Cs5LiS3 (space group Pm)
functional: r²SCAN
cell volume: 328.4 Å³
number of atoms in the cell: 9

K2SiO3 (space group Cmce)
functional: r²SCAN
cell volume: 751.2 Å³
number of atoms in the cell: 48

Y3Mg2Zr2 (space group Cmmm)
functional: r²SCAN
cell volume: 385.6 Å³
number of atoms in the cell: 14
volume per atom: 27.54 Å³

Hf2Ir2Co2InGa (space group P-4m2)
functional: r²SCAN
cell volume: 124.0 Å³
number of formula units Z: 1
volume per atom: 15.50 Å³

K3Sc3Te2Se4 (space group P-3m1)
functional: r2SCAN+rVV10
cell volume (Z = 1): 332.0 Å³

Fe4Ni (space group I4/m)
functional: SevenNet-l3i5 (machine-learned potential)
cell volume: 117.2 Å³
number of formula units Z: 2

Ba4AsSe2I (space group P2/m)
functional: r2SCAN+rVV10
cell volume: 306.0 Å³
number of atoms in the cell: 8

Mg3ZnO4 (space group P-43m)
functional: PBE+D3(BJ)
cell volume: 97.58 Å³
number of formula units Z: 1